## PtPdTaTi (#99)
r2SCAN results
N(EF): 0.51 per eV per atom

## LaOS (Cmce), holes
r2SCAN + SOC results
S (300 K, doping 1e+18 cm⁻³): 561 μV K⁻¹
S (300 K, doping 1e+19 cm⁻³): 362 μV K⁻¹
S (300 K, doping 1e+20 cm⁻³): 166 μV K⁻¹
S (300 K, doping 1e+21 cm⁻³): 26 μV K⁻¹

## Al2Cu15Y2 (#166)
r2SCAN results
EFG tensor eigenvalue Vzz for Y: -0.20 ×10²¹ V/m²
EFG asymmetry parameter η at the Y site: 0.00
EFG tensor eigenvalue Vzz for Al: -0.79 ×10²¹ V/m²
EFG asymmetry parameter η at the Al site: 0.00
magnitude of the Al quadrupole coupling constant: 2.82 MHz
highest nuclear quadrupole resonance frequency of aluminum: 0.845 MHz

## Mg2GeO4 (#36), under an applied pressure of 5 GPa
r2SCAN results
lowest q = 0 optical phonon frequency ν_opt (minus sign if imaginary): 74.40 cm^-1
average electronic part of the relative permittivity: 3.365
n_avg (long-wavelength limit, mean over directions): 1.834
observed: Mg2GeO4 (spinel, Fd-3m) at ambient pressure: refractive index 1.768 (at 589 nm)

## LaCo3Ge2 (P63/mmc)
r2SCAN results
nearest-neighbour Co–Ge distance: 2.37 Å
nearest-neighbour Co–Co distance: 2.48 Å
nearest-neighbour La–Ge distance: 3.08 Å

## Ni4Pd(1 1 0) surface (#87), d_slab = 12.0 Å
PBEsol+DMFT results
largest long-lived d-shell local moment in the paramagnetic state: 0.866 μ_B
largest instantaneous d-shell magnetic moment: 1.043 μ_B

## HoCaNaH6 (#174)
r2SCAN results
electron effective mass in the ab plane: 1.6 m_e
conduction-band effective mass along c: 0.59 m_e

## ZrNiCuAl (F-43m)
LDA results
electronic density of states near the Fermi level (within about 0.2 eV): 0.453 states/eV per atom
avg. Fermi velocity vF: 3.804 10⁵ m/s

## Mg8CuZn4 (I4/m)
r2SCAN results
intraband plasma frequency: 6.41 eV
√⟨v_F²⟩: 9.31 ×10⁵ m/s
resistivity–mean free path product (ρλ): 11.9 ×10⁻¹⁶ Ω m²
ħω_p,min: 6.37 eV
largest principal value of ωp: 6.49 eV
ρλ product along the best axis: 11.7 ×10⁻¹⁶ Ω m²

## Co4YSb2 (#136)
r2SCAN results
worst-axis resistivity scaling figure of merit ρ0 × λ: 57.1 ×10⁻¹⁶ Ω m²
transport spin polarisation: 57 %

## Nb4CrS8 (#194)
r2SCAN results
αV/3 at 300 K: 8.9 10⁻⁶/K
mean CLTE, 300 K to 1000 K: 9.9 10⁻⁶/K
mean linear CTE at 300 K (full QHA): 9.2 10⁻⁶/K
electronic contribution to the thermal expansion coefficient: 0.1 10⁻⁶/K
average Gruneisen parameter at 300 K: 1.03
thermal pressure slope αV·KT at 300 K: 2.1 MPa/K

## CdPd5Se (#123)
PET-MAD-S 1.6 (machine-learned potential) results
average volume per atom: 16 A^3/atom